DFT results

C15H19CuN3O2 (#2) by r2SCAN+rVV10 → electron effective mass mn* (density of states) 18 mₑ, effective density of states in the conduction band at room temperature 1.9e+21 cm⁻³, energy offset of the next same-spin conduction band 0.29 eV, hole density-of-states effective mass 20 mₑ, VB effective density of states at room temperature 2.3e+21 cm⁻³, separation of the two highest valence bands in the VBM spin channel 0.77 eV
Th4SiAs3 (#13) by phonons alone in r2SCAN, at 300 K → r2SCAN electron mean free path at room temperature 8.4 nm
LiYbS2 (lithium ytterbium sulfide) (#166) by r2SCAN meta-GGA → shear elastic modulus 29.4 GPa, elastic modulus (E) 73.9 GPa, Poisson coefficient 0.26, crystal density 5.15 g/cc, inverse volume compressibility 49.8 GPa, universal anisotropy index A^U 0.67
Mg2Ir5ZnB2 (magnesium iridium zinc boride) (#127) by r2SCAN meta-GGA → bare plasma frequency ωpl 5.34 eV, rms electron group velocity at EF 7.01 ×10⁵ m/s, λ × ρ0 12.7 ×10⁻¹⁶ Ω m², ωp,min 4.02 eV, largest principal value of ωp 7.28 eV, ρλ along the most favorable axis 7.15 ×10⁻¹⁶ Ω m²
NaNiUSe3 (sodium nickel uranium selenide) (#63) by r2SCAN meta-GGA → saturation magnetization 0.082 T, electron spin polarisation at εF 100 %
BaSrZnAs2 (barium strontium zinc arsenide) (#36) by r2SCAN+rVV10 → stiffness coefficient c11 98.2 GPa, stiffness coefficient c12 32.9 GPa, stiffness coefficient c13 28.1 GPa, stiffness coefficient c22 78.1 GPa, stiffness coefficient c23 33.8 GPa, stiffness coefficient c33 53.9 GPa
NaSCN·2H2O (#15) by r2SCAN+rVV10 → B/G 2.67, longitudinal elastic wave velocity (vl) 4.29 km s⁻¹, shear-wave speed cs 2.14 km s⁻¹, vm 2.40 km s⁻¹, ΘD 313 K, minimum lattice thermal conductivity 0.91 W/(m·K)
ZrCuGeAs (#129) by r2SCAN meta-GGA → magnitude of the Cu quadrupole coupling constant 4.12 MHz, maximum copper nuclear quadrupole resonance (NQR) frequency 2.06 MHz, electric field gradient Vzz at Ge 8.33 ×10²¹ V/m², Ge-site field-gradient asymmetry parameter 0.00, magnitude of the Ge quadrupole coupling constant 39.5 MHz, maximum germanium nuclear quadrupole resonance (NQR) frequency 6.58 MHz